Computed values

NaBiS2 (C2) by HSE06+D3 -> unit cell volume 359.4 Å³, number of atoms in the cell 16
Sr2CuWO6 (C2/m) by PBEsol -> unit cell volume 248.8 Å³, number of formula units Z 2
GaAl2B2Sb5 (Imm2) by r2SCAN -> volume of the conventional unit cell 489.4 Å³, number of formula units Z 2, volume per atom 24.47 Å³
Rb3Ag2CaBr9 (P-3m1) by r2SCAN+rVV10 -> conventional cell volume 481.2 Å³, number of formula units Z 1, volume per atom 32.08 Å³
Pt12GaPbAl2 (I4/mmm) by revTPSS -> unit-cell volume 484.4 Å³, number of atoms in the cell 32
La3Rh4Al2 (C2/m) by r2SCAN -> unit cell volume 382.5 Å³, number of atoms in the cell 18
ordered Ge0.2Si0.8C (R3m) by PBE -> unit cell volume (hexagonal axes) 325.0 Å³, number of atoms in the cell 30
NiCoB2 (Pmn2_1) by PET-OMat-S (machine-learned potential) -> cell volume V 63.06 Å³, number of atoms in the cell 8, volume per atom 7.883 Å³
BeCd3ZnTe5 (R3m) by SOGGA -> unit cell volume (hexagonal axes) 902.4 Å³, number of atoms in the cell 30
TaNiP (Pnma) by r2SCAN -> cell volume 152.9 Å³, number of atoms in the cell 12
B2 CoFe by EAM (force field) -> volume of the conventional unit cell (2 atoms) 22.75 Å³, volume per atom 11.37 Å³
HfZrFeNi (Amm2) by r2SCAN+rVV10 -> volume of the conventional unit cell 126.8 Å³, number of atoms in the cell 8
Cd2ZnS3 (I-4m2) by PET-MAD-S 1.6 (machine-learned potential) -> volume of the unit cell (Z = 2) 279.4 Å³
chalcopyrite NaPN2 by r2SCAN+rVV10 -> cell volume (Z = 4) 170.4 Å³, volume per atom 10.65 Å³
SnCdZn2O4 (P3m1) by PBE -> conventional cell volume 120.7 Å³, number of formula units Z 1
SnPt2O6 (C2/m) by rev-vdW-DF2 -> unit-cell volume (Z = 2) 224.1 Å³